Calculated properties

1. Sr2Pt4Al5 (Fmmm, #69): r²SCAN plasma energy 3.38 eV, rms Fermi velocity ⟨v_F²⟩^(1/2) 5.17 ×10⁵ m/s, ρλ 24.5 ×10⁻¹⁶ Ω m², minimum plasma energy ħω_p 2.86 eV, ħω_p (max) 3.80 eV, resistivity–mean free path product along the best axis 19.6 ×10⁻¹⁶ Ω m²
2. MnCrO3 (P-1, #2), temperature: 300 K: r2SCAN+U a-axis lattice thermal conductivity of a single 100 nm grain 13 W/(m K), b-axis κph within one 100 nm crystallite 13 W/(m K), lattice thermal conductivity along the c axis within a single 100 nm grain 15 W/(m K)
3. Na2RhH5 (Pnma): r²SCAN heat of formation -0.4 eV atom⁻¹
4. Rb2ZnH4 (Pnma): r²SCAN hole effective mass along [100] 1.4 m_e, mh* along b 4.5 m_e, effective mass of holes in the c direction 5.7 m_e
5. Ta5Sn2Si (I4/mcm, #140): r²SCAN C_abs/V of a small sphere in water (400–700 nm) 13 μm²/μm³, C_abs/V of a small sphere in water (700–1350 nm) 4.8 μm²/μm³
6. AuC4N3 (Ima2): rVV10 heat of formation 0.4 eV atom⁻¹
7. HfAu6Al (C2/m, #12): r²SCAN ρλ along the worst axis 35.6 ×10⁻¹⁶ Ω m²
8. LiRh2Be2 (P4/mbm, #127): r²SCAN unscreened intraband plasma energy 4.63 eV, smallest principal Drude plasma energy ħω_p 4.35 eV, energy of the lowest plasmon mode 16.27 eV, localized surface plasmon resonance quality factor −ε1/ε2 at 633 nm 0.02, solar absorptance αs (opaque) 44 %, daylight transmittance of a 10 nm film 31 %
9. BaMg7Al5 (Imm2, #44): r²SCAN L* value 90, CIELAB red-green coordinate a* 0.00, b* coordinate in CIELAB colour space 0.00, CIELAB chroma C* 0.00
10. low-temperature monoclinic BiPO4: r²SCAN me* (17° from [100]) 0.53 m_e, effective electron mass at 17° to the ab-plane normal 0.98 m_e, electron effective mass along [010] 1.1 m_e
11. Rh2CoSn (I4/mmm, #139): r²SCAN coefficient of thermal expansion (CTE) in the a direction at 300 K -1.3 ppm/K, linear thermal expansion coefficient αb at 300 K -1.3 ppm/K, c-axis CTE at 300 K 61.0 ppm/K
12. La5Ge3 (P6_3/mcm, #193): AM05 heat of formation -0.7 eV atom⁻¹
13. Mn2PtNiN (P4/mmm), at 10 GPa: r²SCAN bulk modulus B0 232 GPa
14. Sc3NiAl3Sn2 (P-62m): r²SCAN theoretical band gap 0.0 eV
15. ZnMn3O7·3H2O (R-3, #148): r2SCAN+U+rVV10 and HSE06 ν of the strongest IR band 460 cm⁻¹, highest infrared intensity among the vibrational modes 5108 km/mol, total IR intensity 19139 km/mol, frequency of the highest polar LO mode 3590 cm⁻¹
16. Co5Ni2Rh2 (P-1, #2): r²SCAN average Bader volume per Co atom 10.6 Å^3, average Bader volume per Ni atom 11.0 Å^3, average Bader volume per Rh atom 14.7 Å^3
17. ZnMnCr4Se8 (F-43m), at 600 K: r²SCAN median phonon MFP for thermal transport 60 nm, median vg of heat-carrying phonons 2.4 km/s, median phonon scattering time for heat-carrying modes 18 ps
18. Cu2ZnGeS2.5Se1.5 (I-42m, #121), configurationally random alloy: r²SCAN average Cu–S nearest-neighbor distance 2.28 Å, average Cu–Se nearest-neighbor distance 2.40 Å, average Zn–S nearest-neighbor distance 2.36 Å, average Zn–Se nearest-neighbor distance 2.46 Å, average Ge–S nearest-neighbor distance 2.27 Å, average Ge–Se nearest-neighbor distance 2.38 Å
19. Ba7Mn(BO3)6 (R-3): r2SCAN+U hull distance 3 meV atom⁻¹, volumetric mass density 4.88 g/cm3
20. Sr2AlSi (P2_1/m, #11): r²SCAN electric field gradient Vzz at Al -0.53 ×10²¹ V/m², asymmetry parameter η of the Al EFG tensor 0.70, Al NQCC (absolute value) 1.88 MHz, position of the highest-frequency peak in the aluminum NQR spectrum 0.522 MHz, electric field gradient Vzz at Si 0.40 ×10²¹ V/m², asymmetry parameter η of the Si EFG tensor 0.38
21. USeI (Pmmn, #59): r2SCAN+rVV10 volume per atom 38 Å3/atom
22. Nb11W (Immm, #71): PET-MAD-S 1.6 (machine-learned potential) volume per atom 18 Å3/atom
23. Nb5Ge3C (P63/mcm), (10-12) surface: r²SCAN vacuum work function 4.0 eV
24. Al2CO (R-3m): r²SCAN mean phonon frequency ⟨ω⟩ for Al atoms 383 cm⁻¹, mean phonon frequency ⟨ω⟩ for C atoms 669 cm⁻¹, mean phonon frequency ⟨ω⟩ for O atoms 457 cm⁻¹